Computed values

crystal  symmetry  theory  result
CaYAuZn  F-43m  r2SCAN  cell volume 367.7 Å³; number of atoms in the cell 16
Co₄RuWSi₄  Cmmm, #65  PBEsol  unit cell volume 241.7 Å³; number of formula units Z 2
Ge  I4/mmm, #139  r2SCAN  unit cell volume 193.4 Å³; number of atoms in the cell 8; volume per atom 24.17 Å³
Cu₂GaGe  P3m1, #156  r2SCAN  conventional cell volume (Z = 20) 1231 Å³
Ga₂AlP₂As  P3m1, #156  GFN1-xTB (tight binding)  unit cell volume 268.3 Å³; number of atoms in the cell 12
WRu₃Cu₂  P4/mmm, #123  HSE06  unit-cell volume 80.53 Å³; number of formula units Z 1
PtIn2  Fm-3m  LDA  volume of the conventional unit cell 252.7 Å³; number of formula units Z 4
La₂Ni₃PdGa₂  P3m1, #156  r2SCAN  volume of the conventional unit cell 151.0 Å³; number of atoms in the cell 8
L21 TiPd₂Al  -  PBEsol  unit cell volume (Z = 4) 235.9 Å³
LaAgOS  P3m1  r2SCAN+D3(BJ)-ATM  volume of the unit cell 87.75 Å³; number of formula units Z 1
RbAgF₃  I4/mcm, #140  r2SCAN  unit-cell volume (20 atoms) 330.8 Å³; volume per atom 16.54 Å³
LaY₄Ag  P4/mmm, #123  SevenNet-0 (machine-learned potential)  unit cell volume 184.0 Å³; number of atoms in the cell 6
Ta  Im-3m  PW91  unit cell volume (2 atoms) 36.54 Å³; volume per atom 18.27 Å³
Zr₃N  R-3c, #167  r2SCAN  unit cell volume (hexagonal axes) 437.8 Å³; number of atoms in the cell 24
GaIn2As3  P3m1  PET-MAD-S 1.6 (machine-learned potential)  volume of the conventional unit cell 159.5 Å³; number of formula units Z 1
Ti₄GaAlO₂  P-6m2, #187  r2SCAN  unit cell volume 102.0 Å³; number of atoms in the cell 8
MnCN₂  P-6m2, #187  r2SCAN  unit-cell volume (8 atoms) 91.55 Å³
LiEuPSe₄  Ama2, #40  LAK  unit-cell volume (28 atoms) 758.5 Å³
CuO  Cmce, #64  PBEsol  unit cell volume 161.2 Å³; number of atoms in the cell 16
GaAl₃BP₅  R3m, #160  GFN1-xTB (tight binding)  conventional cell volume (hexagonal axes, 30 atoms) 593.4 Å³; volume per atom 19.78 Å³
B2 PdAl  -  EAM (force field)  volume of the conventional unit cell (Z = 1) 32.17 Å³; volume per atom 16.09 Å³
AgZnVO₄  I-4, #82  SevenNet-0 (machine-learned potential)  volume of the unit cell 225.0 Å³; number of formula units Z 2
CoGaGeO₅  P-1, #2  r2SCAN+U  conventional cell volume (32 atoms) 321.6 Å³
VB₂  R-3m, #166  r2SCAN-L  unit cell volume (hexagonal axes) 149.7 Å³; number of atoms in the cell 18; volume per atom 8.316 Å³